Calculated properties

Crystal  Space group  Theory  Remark  Result
InGa$_3$P$_4$  R3m  LDA  -  unit cell volume (hexagonal axes) 503.3 Å³; number of formula units Z 3
GeCdS$_2$  P4/mmm  rVV10  -  unit cell volume 83.85 Å³; number of atoms in the cell 4
TmCu3I3Cl3  C2/m  r2SCAN  -  unit cell volume 1184 Å³; number of atoms in the cell 40; volume per atom 29.60 Å³
KCaZnTa$_2$N$_5$  Cc  HSE06  -  unit cell volume (40 atoms) 628.4 Å³
cubic perovskite SrFeO3  Pm-3m  LDA  -  unit cell volume (5 atoms) 52.67 Å³; volume per atom 10.53 Å³
CsLiCdS$_2$  I$\bar{4}$m2  HSE06  -  unit cell volume (Z = 2) 261.1 Å³; volume per atom 26.11 Å³
HfZr2STe5  Cm  rev-vdW-DF2  -  unit cell volume 520.9 Å³; number of atoms in the cell 18
B1 magnesium selenide  -  PBEsol+D4  -  unit cell volume 158.6 Å³; number of atoms in the cell 8
CsTlI2Br  P4/mmm  LDA  -  unit cell volume (5 atoms) 207.7 Å³
GaBiO$_4$  Cmmm  LDA  -  unit cell volume (Z = 2) 138.8 Å³
Sc$_8$C$_3$P$_2$  C2/m  r2SCAN  -  unit cell volume (Z = 2) 483.9 Å³; volume per atom 18.61 Å³
Pd2ZnIn  Fm-3m  LDA  -  unit cell volume (Z = 4) 240.0 Å³
Hf$_2$NiGe  P2$_1$/m  r2SCAN  -  unit cell volume (Z = 2) 138.4 Å³
9R lithium  R$\bar{3}$m  r2SCAN  doubtful  unit cell volume (hexagonal axes) 188.9 Å³; number of atoms in the cell 9
2H-barium manganite  P6$_3$/mmc  PET-OMat-S (machine-learned potential)  -  unit cell volume 144.1 Å³; number of atoms in the cell 10
BaPd$_3$Al$_2$  P6/mmm  r2SCAN  -  unit cell volume (Z = 1) 115.9 Å³